DFT results

Task: estimate the r2SCAN result for NbB4 (space group P63/mmc).
Answer: lowest optical phonon at the zone centre (negative if imaginary) 128.9 cm⁻¹, mean linear thermal expansion coefficient at 300 K 5.152 10⁻⁶/K, mean Grüneisen parameter at 300 K 1.303, heat capacity at constant pressure at 300 K 78.00 J/(mol K) and entropy at 298.15 K 56.20 J/(mol K)

Q: What does r²SCAN+U give for Ca2Fe2O7 (space group Fd-3m)?
A: The energy above hull is 145 meV/atom, the states at Fermi level is 0.13 per eV per atom, the unenhanced Sommerfeld coefficient is 3.4 mJ/(mol K²) and the density is 4.13 g/cm³.

Q: What does r2SCAN give for Zr6InGa (space group Pm-3)?
A: The energy above hull is 52 meV/atom, the cohesive energy is 5.22 eV/atom, the states at Fermi level is 1.07 per eV per atom, the unenhanced Sommerfeld coefficient is 20.16 mJ/(mol K²) and the density is 7.02 g/cm³.

Task: estimate the r2SCAN result for intermetallic Ca5Pd4Au (space group P4/mmm).
Answer: energy above hull 19 meV/atom, cohesive energy 3.72 eV/atom, states at Fermi level 0.35 per eV per atom, unenhanced Sommerfeld coefficient 8.3 mJ/(mol K²), density 6.24 g/cm³ and formation energy with spin-orbit coupling -0.695 eV/atom

Q: What does r2SCAN give for YScOSe2 (space group P4/nmm)?
A: The vibrational entropy (50 K) is 15.5 J/(mol K), the vibrational entropy (100 K) is 51.0 J/(mol K), the vibrational entropy (200 K) is 110.5 J/(mol K), the vibrational entropy (298 K) is 153.0 J/(mol K), the vibrational entropy (600 K) is 235.0 J/(mol K) and the vibrational entropy (1000 K) is 297.5 J/(mol K).

Q: What does r2SCAN give for Mg2RuO4 (space group P4122)?
A: The isochoric heat capacity (50 K) is 8.4 J/(mol K), the isochoric heat capacity (100 K) is 36.4 J/(mol K), the isochoric heat capacity (200 K) is 95.2 J/(mol K), the isochoric heat capacity (298 K) is 128.1 J/(mol K), the isochoric heat capacity (600 K) is 160.3 J/(mol K) and the isochoric heat capacity (1000 K) is 169.4 J/(mol K).

Q: What does r2SCAN give for intermetallic ZrCoZn4 (space group Pmma)?
A: The energy above hull is 58 meV/atom, the cohesive energy is 2.90 eV/atom, the states at Fermi level is 0.39 per eV per atom, the unenhanced Sommerfeld coefficient is 5.46 mJ/(mol K²) and the density is 7.66 g/cm³.

Task: estimate the r2SCAN result for Mg2CuAgSb2 (magnesium copper silver antimonide) (space group P-4m2).
Answer: mean linear thermal expansion coefficient at 300 K 16.43 10⁻⁶/K, mean Grüneisen parameter at 300 K 1.866, heat capacity at constant pressure at 300 K 147.54 J/(mol K) and entropy at 298.15 K 220.56 J/(mol K)

Q: What does PBEsol+DMFT give for intermetallic NbCo2Zn (space group Fm-3m) (+2.4% (001) biaxial strain)?
A: The electronic heat capacity coefficient γ is 17.364 mJ/(mol K²).

Task: estimate the PBEsol+DMFT result for intermetallic ZrPtPdZn (space group F-43m).
Answer: electronic heat capacity coefficient γ 5.792 mJ/(mol K²)

Q: What does r²SCAN+rVV10 give for Y3SnTe2 (yttrium tin telluride) (space group C2/c)?
A: The energy above hull is 0.0 meV/atom, the cohesive energy is 5.01 eV/atom, the states at Fermi level is 0.31 per eV per atom, the unenhanced Sommerfeld coefficient is 4.44 mJ/(mol K²), the density is 6.02 g/cm³ and the formation energy with spin-orbit coupling is -1.422 eV/atom.

Q: What does r2SCAN give for Ir6Zn5Ge (iridium zinc germanide) (space group Cmmm)?
A: The energy above hull is 8 meV/atom, the cohesive energy is 4.75 eV/atom, the states at Fermi level is 0.30 per eV per atom, the unenhanced Sommerfeld coefficient is 8.5 mJ/(mol K²), the density is 15.83 g/cm³ and the formation energy with spin-orbit coupling is -0.227 eV/atom.

Task: estimate the r2SCAN result for intermetallic NiRh4Pt5 (space group Pmmm).
Answer: energy above hull 21 meV/atom, cohesive energy 5.52 eV/atom, states at Fermi level 1.41 per eV per atom, unenhanced Sommerfeld coefficient 33.2 mJ/(mol K²), density 16.79 g/cm³ and formation energy with spin-orbit coupling -0.041 eV/atom

Task: estimate the r2SCAN result for Ba2Au6Si3 (barium gold silicide) (space group P-62m).
Answer: energy above hull 76 meV/atom, cohesive energy 3.99 eV/atom, states at Fermi level 0.41 per eV per atom, unenhanced Sommerfeld coefficient 10.7 mJ/(mol K²), density 10.46 g/cm³ and formation energy with spin-orbit coupling -0.487 eV/atom

Task: estimate the r2SCAN result for ScIr3B3 (scandium iridium boride) (space group P6_3/m).
Answer: energy above hull 103 meV/atom, cohesive energy 6.86 eV/atom, states at Fermi level 0.36 per eV per atom, unenhanced Sommerfeld coefficient 5.88 mJ/(mol K²), density 12.75 g/cm³ and formation energy with spin-orbit coupling -0.565 eV/atom

Q: What does r2SCAN give for Sr2Rh3PtSb4 (strontium rhodium platinum antimonide) (space group P-4m2)?
A: The energy above hull is 32 meV/atom, the cohesive energy is 4.37 eV/atom, the states at Fermi level is 0.50 per eV per atom, the unenhanced Sommerfeld coefficient is 11.8 mJ/(mol K²), the density is 8.64 g/cm³ and the formation energy with spin-orbit coupling is -0.780 eV/atom.